First-principles data

Formula & Space group & Theory & Result \\
\hline
Pt2SnGe2 & C2/m & DFT (r2SCAN) & EFG V$_{zz}$ (Sn) -23.7 ×10²¹ V/m²; η$_{Q}$(Sn) 0.78; EFG V$_{zz}$ (Ge) -3.13 ×10²¹ V/m²; η$_{Q}$(Ge) 0.46; Ge quadrupolar coupling constant C$_{Q}$ (absolute value) 14.8 MHz; frequency of the uppermost Ge NQR line 2.43 MHz \\
C$_{13}$H$_{10}$BrNO & P$\bar{1}$ & r2SCAN+rVV10 & EFG V$_{zz}$ (O) -15.3 ×10²¹ V/m²; η$_{Q}$(O) 0.27; O quadrupolar coupling constant C$_{Q}$ (absolute value) 9.45 MHz; frequency of the uppermost O NQR line 2.80 MHz; EFG V$_{zz}$ (N) -7.27 ×10²¹ V/m²; η$_{Q}$(N) 0.25 \\
V6W5Mn & Immm & DFT (r2SCAN) & EFG V$_{zz}$ (Mn) 0.39 ×10²¹ V/m²; η$_{Q}$(Mn) 0.96; Mn quadrupolar coupling constant C$_{Q}$ (absolute value) 3.14 MHz; frequency of the uppermost Mn NQR line 0.836 MHz \\
Ca$_{2}$Ir$_{3}$ZnGe$_{4}$ & P$\bar{4}$m2 & DFT (r2SCAN) & EFG V$_{zz}$ (Ca) 1.54 ×10²¹ V/m²; η$_{Q}$(Ca) 0.36; Ca quadrupolar coupling constant C$_{Q}$ (absolute value) 1.52 MHz; frequency of the uppermost Ca NQR line 0.320 MHz; EFG V$_{zz}$ (Zn) 2.23 ×10²¹ V/m²; η$_{Q}$(Zn) 0.00 \\
ordered Hf$_{1.5}$Ti$_{0.5}$InC & P3m1 & DFT (r2SCAN) & EFG V$_{zz}$ (Ti) 1.76 ×10²¹ V/m²; η$_{Q}$(Ti) 0.00; Ti quadrupolar coupling constant C$_{Q}$ (absolute value) 10.5 MHz; frequency of the uppermost Ti NQR line 2.25 MHz \\
MgCo2B6 & Immm & DFT (r2SCAN) & EFG V$_{zz}$ (Mg) 1.35 ×10²¹ V/m²; η$_{Q}$(Mg) 0.44; Mg quadrupolar coupling constant C$_{Q}$ (absolute value) 6.51 MHz; frequency of the uppermost Mg NQR line 1.89 MHz; EFG V$_{zz}$ (Co) 2.64 ×10²¹ V/m²; η$_{Q}$(Co) 0.94 \\
KCuMgSe2 & P2/c & r2SCAN+rVV10 & EFG V$_{zz}$ (K) 0.88 ×10²¹ V/m²; η$_{Q}$(K) 0.29; K quadrupolar coupling constant C$_{Q}$ (absolute value) 1.29 MHz; frequency of the uppermost K NQR line 0.652 MHz; EFG V$_{zz}$ (Cu) -9.90 ×10²¹ V/m²; η$_{Q}$(Cu) 0.39 \\
NbRh$_{2}$Pt$_{6}$ & C2/m & DFT (r2SCAN) & EFG V$_{zz}$ (Nb) 0.58 ×10²¹ V/m²; η$_{Q}$(Nb) 0.89; Nb quadrupolar coupling constant C$_{Q}$ (absolute value) 4.45 MHz; frequency of the uppermost Nb NQR line 0.692 MHz; EFG V$_{zz}$ (Rh) 1.78 ×10²¹ V/m² \\
BaNb8O14 & Pbam & DFT (r2SCAN) & EFG V$_{zz}$ (Ba) -5.24 ×10²¹ V/m²; η$_{Q}$(Ba) 0.31; Ba quadrupolar coupling constant C$_{Q}$ (absolute value) 29.9 MHz; frequency of the uppermost Ba NQR line 15.2 MHz \\
La$_{6}$Ni$_{3}$Ag & P2$_{1}$/m & DFT (r2SCAN) & EFG V$_{zz}$ (Ag) 2.50 ×10²¹ V/m²; η$_{Q}$(Ag) 0.14 \\
Ca$_{2}$PF & Pmmn & DFT (r2SCAN) & EFG V$_{zz}$ (P) -1.94 ×10²¹ V/m²; η$_{Q}$(P) 0.08; EFG V$_{zz}$ (F) 0.45 ×10²¹ V/m²; η$_{Q}$(F) 0.81 \\
Na$_{2}$YSbSe$_{4}$ & P2/m & r2SCAN+rVV10 & EFG V$_{zz}$ (Y) 1.00 ×10²¹ V/m²; η$_{Q}$(Y) 0.09; EFG V$_{zz}$ (Sb) 1.72 ×10²¹ V/m²; η$_{Q}$(Sb) 0.33; Sb quadrupolar coupling constant C$_{Q}$ (absolute value) 22.6 MHz; frequency of the uppermost Sb NQR line 6.63 MHz \\
ZrFeAs$_{2}$ & P4/nmm & DFT (r2SCAN) & EFG V$_{zz}$ (Zr) -1.68 ×10²¹ V/m²; η$_{Q}$(Zr) 0.00; Zr quadrupolar coupling constant C$_{Q}$ (absolute value) 7.16 MHz; frequency of the uppermost Zr NQR line 2.15 MHz; EFG V$_{zz}$ (Fe) 1.61 ×10²¹ V/m²; η$_{Q}$(Fe) 0.00 \\
Rh$_{2}$UO$_{6}$ & P4$_{2}$/mnm & DFT (r2SCAN) & EFG V$_{zz}$ (Rh) 5.11 ×10²¹ V/m²; η$_{Q}$(Rh) 0.45 \\
Hf$_{4}$Ni$_{2}$Al$_{5}$ & P2/m & DFT (r2SCAN) & EFG V$_{zz}$ (Ni) 5.33 ×10²¹ V/m²; η$_{Q}$(Ni) 0.72; Ni quadrupolar coupling constant C$_{Q}$ (absolute value) 20.9 MHz; frequency of the uppermost Ni NQR line 11.3 MHz \\
ordered Cs$_{2}$K$_{0.5}$Na$_{0.5}$Sb & P$\bar{6}$m2 & r2SCAN+rVV10 & EFG V$_{zz}$ (K) 4.42 ×10²¹ V/m²; η$_{Q}$(K) 0.00; K quadrupolar coupling constant C$_{Q}$ (absolute value) 6.44 MHz; frequency of the uppermost K NQR line 3.22 MHz; EFG V$_{zz}$ (Na) 1.47 ×10²¹ V/m²; η$_{Q}$(Na) 0.00 \\
dicalcium magnesium disilicate & P2$_{1}$/c & DFT (r2SCAN) & EFG V$_{zz}$ (Mg) -2.34 ×10²¹ V/m²; η$_{Q}$(Mg) 0.08; Mg quadrupolar coupling constant C$_{Q}$ (absolute value) 11.3 MHz; frequency of the uppermost Mg NQR line 3.38 MHz \\
RbRu2(P2O7)2 & P-1 & DFT (r2SCAN) & EFG V$_{zz}$ (Rb) 7.81 ×10²¹ V/m²; η$_{Q}$(Rb) 0.82; Rb quadrupolar coupling constant C$_{Q}$ (absolute value) 25.2 MHz; frequency of the uppermost Rb NQR line 13.9 MHz \\
Sr2Pd4BiAs3 & P-4m2 & DFT (r2SCAN) & EFG V$_{zz}$ (Sr) 1.52 ×10²¹ V/m²; η$_{Q}$(Sr) 0.10; Sr quadrupolar coupling constant C$_{Q}$ (absolute value) 11.2 MHz; frequency of the uppermost Sr NQR line 1.87 MHz; EFG V$_{zz}$ (Bi) -56.0 ×10²¹ V/m²; η$_{Q}$(Bi) 0.00 \\
LiCl$_{2}$ & P$\bar{1}$ & r2SCAN+rVV10 & EFG V$_{zz}$ (Li) -0.053 ×10²¹ V/m²; η$_{Q}$(Li) 0.52; Li quadrupolar coupling constant C$_{Q}$ (absolute value) 0.052 MHz; frequency of the uppermost Li NQR line 0.027 MHz \\
La2YGe2 & P4/mbm & DFT (r2SCAN) & EFG V$_{zz}$ (Ge) 3.67 ×10²¹ V/m²; η$_{Q}$(Ge) 0.53; Ge quadrupolar coupling constant C$_{Q}$ (absolute value) 17.4 MHz; frequency of the uppermost Ge NQR line 2.83 MHz \\
BaYMnS$_{4}$ & P$\bar{1}$ & DFT (r2SCAN) & EFG V$_{zz}$ (Ba) -6.98 ×10²¹ V/m²; η$_{Q}$(Ba) 0.42; Ba quadrupolar coupling constant C$_{Q}$ (absolute value) 39.8 MHz; frequency of the uppermost Ba NQR line 20.5 MHz; EFG V$_{zz}$ (Y) 5.49 ×10²¹ V/m²; η$_{Q}$(Y) 0.54 \\
Zr6MoAg & I4/mmm & DFT (r2SCAN) & EFG V$_{zz}$ (Mo) -6.49 ×10²¹ V/m²; η$_{Q}$(Mo) 0.00; Mo quadrupolar coupling constant C$_{Q}$ (absolute value) 3.45 MHz; frequency of the uppermost Mo NQR line 1.04 MHz; EFG V$_{zz}$ (Ag) 1.19 ×10²¹ V/m²; η$_{Q}$(Ag) 0.00 \\
YScCu$_{2}$Si$_{2}$ & P$\bar{3}$m1 & DFT (r2SCAN) & EFG V$_{zz}$ (Y) -1.80 ×10²¹ V/m²; η$_{Q}$(Y) 0.00; EFG V$_{zz}$ (Sc) -0.51 ×10²¹ V/m²; η$_{Q}$(Sc) 0.00; Sc quadrupolar coupling constant C$_{Q}$ (absolute value) 2.73 MHz; frequency of the uppermost Sc NQR line 0.585 MHz \\